Simulation summary

Crystal	Space group	Method	Result
SrPtAs	I41md	r2SCAN	quadrupole coupling size (As) 54.7 MHz; highest NQR line (As) 27.8 MHz
ScMgPd2Al2	P-3m1	r2SCAN	quadrupole coupling size (Mg) 2.76 MHz; highest NQR line (Mg) 0.828 MHz; field gradient Vzz (Pd) 8.16 ×10²¹ V/m²; field gradient's asymmetry (Pd) 0.00; quadrupole coupling size (Pd) 130 MHz; highest NQR line (Pd) 39.1 MHz
La2GdMg3Ir2Pd	Amm2	r2SCAN	quadrupole coupling size (Gd) 216 MHz; highest NQR line (Gd) 123 MHz; field gradient Vzz (Pd) 2.38 ×10²¹ V/m²; field gradient's asymmetry (Pd) 0.76; quadrupole coupling size (Pd) 37.9 MHz; highest NQR line (Pd) 10.4 MHz
KCuPuBr5	C2/c	r2SCAN+U	quadrupole coupling size (Cu) 2.97 MHz; highest NQR line (Cu) 1.61 MHz
NaPd3Ge2	Imma	r2SCAN	quadrupole coupling size (Ge) 31.1 MHz; highest NQR line (Ge) 4.75 MHz
Mg2PtAl6	P-3m1	r2SCAN	quadrupole coupling size (Al) 3.99 MHz; highest NQR line (Al) 1.13 MHz
NiPdAl2	P4/mmm	r2SCAN	quadrupole coupling size (Pd) 11.5 MHz; highest NQR line (Pd) 3.46 MHz; field gradient Vzz (Al) -0.02 ×10²¹ V/m²